Computed values

Within r2SCAN, AgHg2F6 (space group P42/mnm) is found to have a unit cell volume of 285.8 Å³ and a number of formula units Z of 2.

LaEuScZrO6 (space group P21) was studied in r2SCAN, where its unit-cell volume equals 270.8 Å³ and its number of formula units Z equals 2.